formula & symmetry & functional & formation energy [eV per atom] \\
\hline
HfTaNbAu & F-43m & RPA@r²SCAN & -0.04 \\